With r²SCAN, we obtain for V2Re2NiBe7 (P-3m1) a unit cell volume (12 atoms) of 118.3 Å³. With LDA, we obtain for trigonal CsPbTlCl6 (P312) (remark: doubtful: it relaxed to a cell whose proportions differ from the given one's by over 8%) a cell volume (9 atoms) of 302.4 Å³. With r2SCANh, we obtain for SrTe2 (I4/mcm) a unit-cell volume of 421.3 Å³ and a number of formula units Z of 4. Calculations on trigonal TaSiCSn (P3m1) with GGA-PBE yield a unit cell volume of 136.2 Å³, a number of atoms in the cell of 8 and a volume per atom of 17.02 Å³.